Simulation summary

MgScPtRh in F-43m, No. 216 by PET-OMAD-S (machine-learned potential) => softest optical mode frequency at q = 0 (negative if unstable) 133.9 1/cm, directionally averaged linear coefficient of thermal expansion (CTE) at room temperature 11.92 ppm/K, mode-averaged Grüneisen parameter at room temperature 2.010, constant-pressure heat capacity (Cp) at room temperature 94.52 J/(mol K), absolute entropy at 298.15 K 127.92 J/(mol K)
ordered In0.5Ga0.5P0.5As0.5 in P2221, No. 17 by DFT-r2SCAN => softest optical mode frequency at q = 0 (negative if unstable) 63.29 1/cm, directionally averaged linear coefficient of thermal expansion (CTE) at room temperature 5.225 ppm/K, mode-averaged Grüneisen parameter at room temperature 0.701, constant-pressure heat capacity (Cp) at room temperature 45.92 J/(mol K), absolute entropy at 298.15 K 64.32 J/(mol K)
PdAu in Pmma, No. 51 by DFT-PBEsol => softest optical mode frequency at q = 0 (negative if unstable) 53.81 1/cm, directionally averaged linear coefficient of thermal expansion (CTE) at room temperature 11.57 ppm/K, mode-averaged Grüneisen parameter at room temperature 2.521, constant-pressure heat capacity (Cp) at room temperature 50.60 J/(mol K), absolute entropy at 298.15 K 81.64 J/(mol K)
tetragonal ZrO2, under an applied pressure of 10 GPa by DFT-r2SCAN => softest optical mode frequency at q = 0 (negative if unstable) 155.6 1/cm, directionally averaged linear coefficient of thermal expansion (CTE) at room temperature 7.239 ppm/K, CTE perpendicular to c at room temperature 6.606 ppm/K, linear thermal expansivity along c at room temperature 8.503 ppm/K, mode-averaged Grüneisen parameter at room temperature 1.827, constant-pressure heat capacity (Cp) at room temperature 55.53 J/(mol K) [experimental value: ZrO2 (tetragonal (Y-TZP), P42/nmc) at ambient pressure: linear thermal expansion coefficient 10 10⁻⁶/K (ceramic, yttria-stabilised); ZrO2 (tetragonal, P42/nmc) at ambient pressure: linear thermal expansion coefficient 11.4 10⁻⁶/K (along c, yttria-stabilised), heat capacity 51.6 J/(mol K) (ceramic, 298 K)]